Calculated properties

According to r2SCAN+rVV10, C17H13ClO6 in P-1, triclinic has an energy above the ground-state hull of 214 meV/atom, a cohesive energy (E_coh) of 5.21 eV atom⁻¹ and a crystallographic density Dx of 1.71 g/cm3.
According to r²SCAN, Rb2Ag2F7 in P-1, triclinic has an energy above the ground-state hull of 78 meV/atom, a cohesive energy (E_coh) of 3.13 eV atom⁻¹ and a crystallographic density Dx of 3.83 g/cm3.